Computed values

r2SCAN meta-GGA gives TaRuGe in Ima2, No. 46 a Ta 5d orbital occupancy per atom of 4.0, an occupied Ta 5d band center relative to the Fermi level of -3.25 eV, a Ru 4d orbital occupancy per atom of 7.4, an occupied Ru 4d band center relative to the Fermi level of -3.13 eV, a Ge 4s orbital occupancy per atom of 1.3 and an occupied Ge 4s band center relative to the Fermi level of -10.38 eV. r2SCAN+U gives CrV₂O₆ in P4₂/mnm, No. 136 an average volume per atom of 9.8 Å³ per atom. r2SCAN meta-GGA gives Na₂PbNpF₈ in Pmmm, No. 47 a theoretical bandgap of 1.57 eV. HSE06 hybrid DFT gives LaAgNiZn in R3m, No. 160 a mean density of states in a window of roughly ±0.2 eV centred on EF of 0.514 states/eV per atom and a Fermi velocity averaged over the Fermi surface of 5.307 10⁵ m/s. HSE06 hybrid DFT gives calcium peroxide (CaO₂) in I4/mmm, No. 139 (remark: doubtful: two programs disagree under PBEsol) a mean NN distance of 1.801 Å. PET-OMat-S (machine-learned potential) gives Mg₃ZnAl₂P₂N₈ in P1, No. 1 an average volume per atom of 10.9 Å³ per atom. HSE06 hybrid DFT gives the (1-20) surface of C₂H₁₀Ga₂Ge₄N₂O₁₂ in P-1, No. 2 (terminated by 2 O over 2 H, from the bulk band edges) a surface electron affinity (EA) of 2.81 eV. r2SCAN meta-GGA gives Mg₂GaSbN₄ in Pmn2₁, No. 31 (evaluated at temperature T = 600 K) a lattice thermal conductivity κL of 27 W/(m·K), an isotopically pure lattice thermal conductivity of 27 W/(m·K), a κL at 100 nm grain size of 13 W/(m·K), a lattice thermal diffusivity αL of 9.2 mm²/s, a ρc_v of 2.93 MJ/(m³ K) and a heat-capacity-weighted mean anharmonic linewidth relative to frequency (%) of 1.0.